Li4Co5Ge3O16 (P2) by r2SCAN+U => volumetric mass density 5.11 g/cm3, signed distance to the hull of all other phases (positive above) 1 meV per atom
ordered Cd0.25Zn0.75Se (P-43m) by r2SCAN+rVV10 => volumetric mass density 5.44 g/cm3, signed distance to the hull of all other phases (positive above) 14 meV per atom, E_coh 2.94 eV per atom
ordered ZrS0.5Se1.5 (Pmm2) by rVV10 => volumetric mass density 4.947 g/cm3, ⟨d_NN⟩ 2.698 Å, a 3.702 Å, length of lattice vector b 12.77 Å, c-axis lattice parameter 6.410 Å, average distance from the Zr site to its 6 nearest neighbors 2.711 Å
Y2SnS4 (C2/m) by DFT-HSE06 => volumetric mass density 3.795 g/cm3, ⟨d_NN⟩ 2.716 Å, a 14.98 Å, length of lattice vector b 3.991 Å, c-axis lattice parameter 6.892 Å, lattice angle β of the conventional cell 115.5 °
calcium metatantalate (Pmc2_1) by DFT-r2SCAN => volumetric mass density 7.12 g/cm3, E_coh 7.13 eV per atom
Zn2Al2O5 (C2/m) by DFT-r2SCAN => volumetric mass density 4.97 g/cm3, signed distance to the hull of all other phases (positive above) 50 meV per atom, E_coh 5.27 eV per atom
Fe3Co3Zn2 (R-3m) by DFT-r2SCAN => volumetric mass density 8.33 g/cm3, E_coh 3.96 eV per atom, electronic density of states at the Fermi level N(E_F) 0.542 per eV per atom
ScAl16N17 (Cmc2_1) by DFT-r2SCAN => volumetric mass density 3.29 g/cm3, signed distance to the hull of all other phases (positive above) 27 meV per atom, E_coh 5.84 eV per atom
Ag2MoO4 (Fd-3m) by DFT-r2SCAN => volumetric mass density 6.20 g/cm3, signed distance to the hull of all other phases (positive above) -24 meV per atom, E_coh 4.54 eV per atom [observed: density 6.18 g/cm³ (cubic, 298 K)]
W7Te6S8 (P-6) by r2SCAN+rVV10 => volumetric mass density 8.10 g/cm3, E_coh 5.22 eV per atom
TmYBi2 (R-3m) by DFT-r2SCAN => volumetric mass density 9.08 g/cm3, signed distance to the hull of all other phases (positive above) 1 meV per atom, electronic density of states at the Fermi level N(E_F) 0.11 per eV per atom
W2O3(PO4)2 (R-3m) by r2SCAN+U => volumetric mass density 5.37 g/cm3, signed distance to the hull of all other phases (positive above) 85 meV per atom